{"formula": "V3Mn6Zn2Cd", "sg": "Cmmm", "xc": "r2SCAN+rVV10", "remark": "doubtful", "net magnetic moment μ [Bohr magnetons per atom]": 1.14}